- molybdenum ditelluride (MoTe2) in P-6m2: r2SCAN + spin-orbit coupling (remark: The undoped crystal's own electrons and holes change the coefficient by 10 μV/K or more up to 10¹⁹ per cm³ at 900 K, and the second set's often at heavier doping and lower temperature too. Those values hang on the gap, and on giving electrons and holes the same relaxation time. r2SCAN usually makes a gap too narrow. HSE06 gives these bands a gap of 1.17 eV) undoped conductivity σ divided by scattering time τ at 600 K 0.0018 ×10¹⁸ per Ω m s, undoped conductivity σ divided by scattering time τ at 900 K 0.062 ×10¹⁸ per Ω m s
- PbGa2BaO6 in R-3: HSE06 formation energy per atom -1.84 eV/atom
- BiTe2 in C2/m: r2SCAN and r2SCAN+rVV10 low-frequency dielectric constant 57.0
- orthorhombic silicon phosphide in Cmc2_1: r2SCAN + spin-orbit coupling VB spin splitting 1 meV, spin splitting ΔCB 1 meV
- melt-quenched amorphous germanium-antimony-tellurium (6 at.% Ge, 40 at.% Sb and 54 at.% Te): r2SCAN+rVV10 (remark: a learned potential made the glass) volumetric mass density 5.78 g cm⁻³
- CuBe2 in I4/mmm, (001) surface: r²SCAN E_vac − EF 3.58 eV
- PbAs2O6 in P-31m, As vacancy defect, at the allowed chemical potentials that minimize its formation energy: r2SCAN with HSE06 band edges defect formation energy of the +1 charge state for EF at the valence band edge 7.47 eV, defect formation energy of the 0 charge state for EF at the valence band edge 7.66 eV, defect formation energy of the -1 charge state for EF at the valence band edge 8.51 eV, defect formation energy of the -2 charge state for EF at the valence band edge 9.92 eV, defect formation energy of the -3 charge state for EF at the valence band edge 11.34 eV, defect formation energy of the -4 charge state for EF at the valence band edge 12.77 eV
- NpRb2S4 in I4/mmm: r2SCAN+rVV10 formation energy per atom -1.39 eV/atom
- C3H5N in Pnma: r2SCAN + spin-orbit coupling VB spin splitting 0.00 meV, k-linear spin-splitting coefficient of the valence band 0.00 eV Å, spin splitting ΔCB 0.00 meV, spin-splitting strength α in the conduction band 0.00 eV Å
- VNiAg2S4 in P-42m: r²SCAN (remark: has imaginary modes) most negative phonon frequency -45 1/cm
- LiO8 in P2/m, (001) surface plane, top layer 2 O, then Li: r2SCAN+rVV10 E_vac − EF 5.26 eV
- HgGeTe in P3m1: G0W0 from r2SCAN inelastic lifetime τ of 2 eV electrons in the G0W0 approximation 8.2 fs, G0W0 electron inelastic mean free path at 2 eV 8.0 nm, G0W0 electron inelastic mean free path at 5 eV 2.2 nm, quasihole lifetime at 2 eV from one-shot GW 10.7 fs, G0W0 hole inelastic mean free path at 2 eV 8.0 nm
- melt-quenched amorphous Y2O3, W at the Y position, averaged over sites: HSE06 (remark: this method missed its lab check; a learned potential made the glass) vertical CTL (+3 → +2) vs. VBM 4.02 eV, vertical transition level (+3 → +2), depth below the conduction band minimum 1.14 eV, vertical CTL (+2 → +3) vs. VBM 1.47 eV, vertical transition level (+2 → +3), depth below the conduction band minimum 3.68 eV, vertical CTL (+2 → +1) vs. VBM 4.63 eV, vertical transition level (+2 → +1), depth below the conduction band minimum 0.53 eV
- cinnabar-type mercuric oxide, n-type conduction: PBEsol on HSE06 bands + spin-orbit coupling total density-of-states effective mass at room temperature 1.8 mₑ, effective density of states N_eff at room temperature 6.2 ×10¹⁹ per cm³, modeled Seebeck coefficient at a carrier concentration of 1 × 10¹⁸ cm⁻³ and 300 K -520 μV/K, highest model-predicted power factor (PF) at room temperature 4.0 μW/(cm K²), optical dielectric constant 5.40, static dielectric constant 11.3
- CsCuF5 in Immm: r2SCAN shifted to the HSE06 gap long-wavelength refractive index 2.15, optical dielectric constant 4.62, refractive index at a wavelength of 589 nm 2.72, double refraction at long wavelengths 0.889, Δn(589 nm) 1.947, direct absorption onset at α = 1 μm⁻¹ 2.60 eV
- AlCuTeS in Cc, H interstitial, at the allowed chemical potentials that minimize its formation energy: r2SCAN with HSE06 band edges defect formation energy of the +1 charge state for EF at the valence band edge 1.07 eV, defect formation energy of the 0 charge state for EF at the valence band edge 1.85 eV, defect formation energy of the -1 charge state for EF at the valence band edge 2.79 eV
- gallium arsenide (GaAs) in P4_2/mnm: PET-OMat-S (machine-learned potential) lowest q = 0 optical phonon frequency ν_opt (minus sign if imaginary) 24.24 1/cm
- Li4Si3B4F28 in I-43m: G0W0 from r2SCAN, before the exciton calculated G0W0 band gap without excitonic effects 13.30 eV
- P41212 SiO2(001) on I4/mmm Sr4As2O(001): r2SCAN+rVV10 with HSE06 band edges barrier height for holes going from the film to the substrate -5.49 eV, barrier height for electrons going from the substrate to the film 0.315 eV
- KScO2 in R-3m, Sc on K's site: r2SCAN with HSE06 band edges full width at half maximum of the emission band at room temperature for hole capture at charge +1 0.74 eV
- Cd2SiS4 in I-42m, uniaxial strain ε = +2% along [100]: r²SCAN low-frequency dielectric constant 8.7
- PtK2Te2 in Immm: r2SCAN+rVV10 formation energy per atom -0.93 eV/atom
- Ir3Ni3Zr2 in Pmmm: r²SCAN μ_0M_s 0.17 T, spin polarization at the Fermi level -8 %
- InAu3Sb2 in I4/mmm, [100]–[001] shear strain: +3.6%: vdW-DF3-opt2 average DOS within approximately ±0.2 eV of the Fermi level 0.423 states/eV per atom